First-principles data

Compound; Space group; Method; Remark; Result
tetragonal MgZr2Cu; #99; r2SCAN meta-GGA; -; magnetic moment per formula unit 0.00 μB
tetragonal BaVNiP2; #119; DFT (PBEsol); -; net magnetic moment 0.94 μB per formula unit
monoclinic Cd30SnSe21S11; #8; r2SCAN meta-GGA; -; net magnetic moment 0.00 μB/formula unit
tetragonal LiGa3As2S2; #115; r2SCAN meta-GGA; -; net magnetic moment 0.00 μB/formula unit
tetragonal Fe3Ni2; #139; r²SCAN+rVV10; -; net moment per formula unit 9.53 μB
rhombohedral BaAcScHfO6; #146; HSE06 hybrid DFT; -; total magnetic moment 0.00 μB/formula unit
RuSi53; F-43m; r2SCAN meta-GGA; -; net moment 0.00 μB/formula unit
hexagonal Gd2TaO5; #194; r2SCAN meta-GGA; the magnetic order is undecided; magnetic moment per formula unit 0.00 μB
Po3Se4; P2/c; r²SCAN+rVV10; -; magnetic moment per formula unit 0.00 μB
rhombohedral Sr3FeRhO6; #167; r2SCAN meta-GGA; the magnetic order is undecided; total spin moment 5.00 μB/formula unit
rhombohedral MnPbO3; #148; vdW-DF2; -; total magnetic moment per formula unit 0.00 μB
orthorhombic Ho5In2Te2; #64; r2SCAN meta-GGA; 4f moments left out; magnetic moment 3.0 μB/formula unit
rhombohedral MgCrO3; #148; HSEsol; another spin order may be lower; total spin moment per formula unit 2.0 μB
ZnSe8; C2; r²SCAN+rVV10; -; net magnetic moment 0.00 μB per formula unit
monoclinic La2Mn3RuSi4; #12; r2SCAN meta-GGA; -; magnetic moment 0.00 μB/formula unit
hexagonal InGaS2; #186; r²SCAN+rVV10; -; net magnetic moment 0.00 μB per formula unit